Calculated properties

rVV10 predicts that antiperovskite MgNi3C has a net spin moment of 0.00 μB per atom.
r²SCAN gives tetragonal Ag4SnSb (P4/mmm) a formation enthalpy of 0.10 eV/atom.